First-principles data

Calculations on CoFeAm$_{2}$O$_{6}$ [#14] with r²SCAN+U yield a cell volume V of 224.8 Å³, a number of formula units Z of 2 and a volume per atom of 11.24 Å³. With r²SCAN+U, we obtain for LiMn$_{2}$F$_{6}$ [#7] a cell volume V of 214.4 Å³ and a number of atoms in the cell of 18. Calculations on Rb$_{2}$Sr$_{2}$Ir$_{2}$O$_{9}$ [#164] with r²SCAN yield a cell volume V of 217.1 Å³, a number of atoms in the cell of 15 and a volume per atom of 14.47 Å³. With PET-OMat-S (machine-learned potential), we obtain for Zr6HgZn [Pm-3] a cell volume V of 171.6 Å³ and a number of formula units Z of 1. Calculations on NpMn2 [Fd-3m] with LDA (remark: doubtful) yield a cell volume V (Z = 8) of 309.6 Å³ and a volume per atom of 12.90 Å³. With r²SCAN+U, we obtain for Li$_{5}$Fe$_{2}$Si$_{2}$O$_{9}$ [#2] a cell volume V of 146.3 Å³, a number of formula units Z of 1 and a volume per atom of 8.130 Å³. Calculations on VTiTaSi3 [Imm2] with rev-vdW-DF2 yield a cell volume V of 192.1 Å³ and a number of formula units Z of 2. With r²SCAN, we obtain for pyrite-type rhodium dioxide a cell volume V of 113.6 Å³, a number of formula units Z of 4 and a volume per atom of 9.470 Å³. With r²SCAN, we obtain for Y$_{4}$ZrSi [#2] a cell volume V of 2033 Å³ and a number of formula units Z of 12. With r²SCAN, we obtain for CoAgAl$_{6}$ [#148] a cell volume V (hexagonal axes) of 441.8 Å³, a number of formula units Z of 3 and a volume per atom of 18.41 Å³. With r²SCAN, we obtain for Os$_{6}$Ir [#62] a cell volume V of 392.8 Å³ and a number of atoms in the cell of 28. Calculations on Ru2Si3 [Pbcn] with OFR2 yield a cell volume V of 547.6 Å³, a number of atoms in the cell of 40 and a volume per atom of 13.69 Å³. Calculations on Lu$_{2}$Y$_{3}$P$_{4}$ [#166] with r²SCAN+rVV10 yield a cell volume V (hexagonal axes) of 636.7 Å³ and a number of formula units Z of 3. Calculations on Mg$_{13}$Mn$_{17}$O$_{48}$ [#2] with r²SCAN+U yield a cell volume V of 829.1 Å³ and a number of formula units Z of 1. With r²SCAN+rVV10, we obtain for CuZnTlP$_{4}$ [#119] a cell volume V of 271.5 Å³ and a number of formula units Z of 2. Calculations on NiAs-type beryllium selenide with r²SCAN yield a cell volume V of 59.36 Å³, a number of atoms in the cell of 4 and a volume per atom of 14.84 Å³. With GGA-PBEsol, we obtain for Ag2GeS2Te [Imm2] a cell volume V of 292.2 Å³, a number of atoms in the cell of 12 and a volume per atom of 24.35 Å³. With GGA-PBEsol, we obtain for VNbS$_{4}$ [#65] a cell volume V of 218.8 Å³ and a number of atoms in the cell of 12. Calculations on RbSc$_{2}$Br$_{6}$ [#12] with r²SCAN+rVV10 yield a cell volume V of 621.5 Å³ and a number of atoms in the cell of 18. Calculations on V$_{3}$Sb$_{2}$ [#166] with r²SCAN yield a cell volume V (hexagonal axes) of 534.0 Å³ and a number of atoms in the cell of 30. With GGA-PBEsol, we obtain for CsTlHfF$_{6}$ [#149] a cell volume V of 213.1 Å³, a number of formula units Z of 1 and a volume per atom of 23.68 Å³. Calculations on Sr$_{3}$As$_{4}$ [#43] with GGA-PBEsol yield a cell volume V (56 atoms) of 1555 Å³. With r²SCAN, we obtain for MnCuSb [F-43m] a cell volume V of 225.4 Å³ and a number of atoms in the cell of 12. With GGA-PBE, we obtain for Ti2VTa2C5 [R-3m] a cell volume V (hexagonal axes) of 311.7 Å³ and a number of formula units Z of 3.